Computed values

We ran r2SCAN on CuIPdTe$_2$ [#62] and found that its unit cell volume (20 atoms) is 522.4 Å³.
We ran r²SCANh on orthorhombic aluminum tungstate and found that its unit cell volume is 1042 Å³ and its number of formula units Z is 4.
We ran r²SCAN+U on F$_6$Na$_2$U [#147] and found that its unit cell volume is 229.7 Å³ and its number of formula units Z is 2.
When CoGaGe [#216] is calculated with PBEsol, the unit cell volume is 173.0 Å³ and the number of atoms in the cell is 12.
We ran revTPSS on cubic lanthanum titanium trioxide and found that its unit cell volume is 61.13 Å³ and its number of atoms in the cell is 5.
When ordered Sn$_{0.2}$Si$_{0.8}$ [#74] is calculated with PBEsol, the unit cell volume (20 atoms) is 448.6 Å³.
When GeLa$_4$Ru$_4$Si$_2$Sn [#107] is calculated with HSE12, the unit cell volume (24 atoms) is 541.2 Å³ and the volume per atom is 22.55 Å³.
We ran HSE06 on Ba$_2$BiCd$_6$Sb [#38] and found that its unit cell volume (20 atoms) is 601.7 Å³.
We ran PBEsol on Ag$_2$Al$_4$PtRh [#99] and found that its unit cell volume (8 atoms) is 118.7 Å³.
We ran r2SCAN on NiSiZr [#139] and found that its unit cell volume (12 atoms) is 180.9 Å³.
When P$_2$Sr [#14] is calculated with r2SCAN, the unit cell volume (Z = 6) is 441.4 Å³ and the volume per atom is 24.52 Å³.
We ran r²SCAN+rVV10 on I$_8$K$_3$MgRb$_3$ [#166] and found that its unit cell volume (hexagonal axes) is 2113 Å³, its number of formula units Z is 3 and its volume per atom is 46.96 Å³.